Calculated properties

We ran vdW-DF2 on ReB4 [P63/mmc] and found that its cell volume is 84.00 Å³ and its number of formula units Z is 2.

We ran LDA on ScGaN2 [P3m1] and found that its cell volume is 50.03 Å³, its number of formula units Z is 1 and its volume per atom is 12.51 Å³.

When RhNiZnGa [F4̄3m, no. 216] is calculated with PBEsol, the cell volume (Z = 4) is 200.4 Å³.

We ran LDA on TiNH [F4̄3m, no. 216] and found that its cell volume is 97.35 Å³ and its number of formula units Z is 4.